{"compound": "Ga3Pb3Ge2SbO14", "space_group": "P321", "method": "hybrid DFT (HSE06)", "average volume per atom [Å3/atom]": 13.9}
{"compound": "Y3C", "space_group": "P-3m1", "method": "r²SCAN+D4", "theoretical density [g/cc]": 4.51, "energy relative to competing phases [meV per atom]": 43, "D(EF) [per eV per atom]": 0.59}
{"compound": "ScBiAg2S4", "space_group": "P2/m", "system": "n-type carriers", "method": "r²SCAN+SOC", "remark": "The undoped crystal's own electrons and holes change the coefficient by 10 μV/K or more up to 10¹⁸ per cm³ at 900 K, and the second set's often at heavier doping and lower temperature too. Those values hang on the gap, and on giving electrons and holes the same relaxation time. r2SCAN usually makes a gap too narrow. HSE06 gives these bands a gap of 1.15 eV", "largest ratio of power factor to scattering time at 300 K [×10¹⁰ W/(m K² s)]": 20, "largest ratio of power factor to scattering time at 600 K [×10¹⁰ W/(m K² s)]": 49, "largest ratio of power factor to scattering time at 900 K [×10¹⁰ W/(m K² s)]": 65}
{"compound": "NiPtFe", "space_group": "I4mm", "method": "hybrid DFT (HSE06)", "remark": "doubtful: it relaxed to a cell whose proportions differ from the given one's by over 8%", "net spin moment [μ_B/atom]": 1.56}
{"compound": "CuBiCsBr5", "space_group": "C2/c", "method": "r²SCAN+rVV10", "E_form [eV per atom]": -0.99}
{"compound": "Mn3ScSi", "space_group": "Fm-3m", "method": "DFT (r2SCAN)", "theoretical density [g/cc]": 5.18, "energy relative to competing phases [meV per atom]": 92, "E_coh [eV per atom]": 3.99, "D(EF) [per eV per atom]": 0.35}
{"compound": "Mg5Ag6Ga", "space_group": "Immm", "method": "DFT (r2SCAN)", "occupation n_4d per Ag atom": 9.9, "normalized first moment of the occupied Ag 4d projected density of states about EF [eV]": -5.49, "occupation n_4s per Ga atom": 1.5, "normalized first moment of the occupied Ga 4s projected density of states about EF [eV]": -6.55, "occupation n_4p per Ga atom": 3.2, "normalized first moment of the occupied Ga 4p projected density of states about EF [eV]": -3.19}
{"compound": "Al5Ir2", "space_group": "P6_3/mmc", "system": "(10-10) slab, outermost layer Al, subsurface 2 Ir", "method": "DFT (r2SCAN)", "E_vac − EF [eV]": 4.33}
{"compound": "Ti2Pt2Cu", "space_group": "P4/mbm", "method": "DFT (r2SCAN)", "interband contribution to ε2 at 3 eV": 13, "interband contribution to ε2 at 5 eV": 12}
{"compound": "Ba5As2O2", "space_group": "Ima2", "method": "HSE06+SOC", "Seebeck coefficient α at 900 K without doping [μV/K]": -603}
{"compound": "CrAs", "space_group": "Pnma", "method": "revPBE", "isotropic modulus of rigidity [GPa]": 62.5, "aggregate Young's modulus [GPa]": 148, "ν_iso": 0.184, "elastic stiffness coefficient c11 [GPa]": 141, "elastic stiffness coefficient c12 [GPa]": 51.5, "elastic stiffness coefficient c13 [GPa]": 48.0}
{"compound": "RbKNaAs", "space_group": "P-3m1", "method": "r²SCAN+rVV10", "computed band gap Eg [eV]": 0.56}